DFT results

Li3Ca2SbO6 (C2/m)
functional: r²SCAN
magnetic moment: 0.00 μB/formula unit

RbCuInBr₆ (P1, no. 1)
functional: r²SCAN+rVV10
magnetic moment: 0.00 μB/formula unit